First-principles data

Compound; Space group; System; experiment; Functional; Remark; Surface energy σ [J/m2]
SrCoGe(213); I4_1md; -; -; r²SCAN; -; 0.88
CoCu3Al4; P4/mmm; (001) surface, ending in half a plane of Cu over Al, Cu, Al and Co; -; r²SCAN; -; 1.44
Pt3Al; I4/mcm; (101) surface, ending in Pt over PtAl; -; r²SCAN; -; 1.85
ordered Mg0.2Hg0.8Te(110); Cmc2_1; -; -; r²SCAN+rVV10; -; 0.23
Fe13Co2(20-1); C2/m; -; -; r²SCAN; -; 2.74
GdMoO5(100); P2_1/c; -; -; r²SCAN; -; 0.52
Y3AgO6(01-1); P-1; terminated by half a plane of AgO2, with Y beneath; -; r²SCAN; -; 1.57
CaCO3; P63/mmc; (10-11) surface; CaCO3 (calcite, R-3c): surface energy 0.23 J/m² (single crystal, (10-11) face, cleavage rhombohedron plane); r²SCAN; -; 0.47
Mg4Ag2Ga5(30-1); P2/m; -; -; r²SCAN; -; 0.77
La3Nd2Ge3(0001); P6_3/mcm; -; -; r²SCAN; -; 0.85
LaAuSe2(001); Pbcm; terminated by half a plane of AuSe, with LaSe beneath; -; r²SCAN+rVV10; -; 0.77
Cu2CoB2O6; P21/c; (10-1) surface, ending in O over 2 Cu and 2 O; -; r²SCAN+U; -; 0.53
delafossite CuFeO2; R-3m; (01-12) surface, ending in O over CuFe; -; r²SCAN+U; -; 0.76
SrCaTiGeO6(010); Pc; -; -; r²SCAN; -; 1.29
SrLaMgRuO6; Pc; (111) surface; -; r²SCAN; -; 1.41
HfWO4(110); I4_1md; 9.6 Å film; -; mBEEF; doubtful: it includes the strain energy of another functional's geometry; 1.14